Q: What does a search for hops corrected in HSE06 (with a learned potential, which alone relaxed some or all structures) give for GdVO4 (space group I41/amd) (ion: H, by: interstitial, directions: 1)?
A: The E_m (H_i, lowest-barrier path, HSE06) is 0.36 eV.